First-principles data

AgAl₃As₂Se₂ (C2) was studied in HSE06, where its net moment equals 0.0 μB/atom.
Within r2SCAN, LiSrBiMoO₆ (Pna2₁) is found to have a net moment of 0.0 μB/atom.